First-principles data

formula	space group	theory	energy above hull [meV/atom]	cohesive energy [eV/atom]	states at Fermi level [per eV per atom]	unenhanced Sommerfeld coefficient [mJ/(mol K²)]	density [g/cm³]	formation energy with spin-orbit coupling [eV/atom]
Pa2Se2S	R-3m	r2SCAN+rVV10	37	6.10	0.78	9.15	8.45	-1.690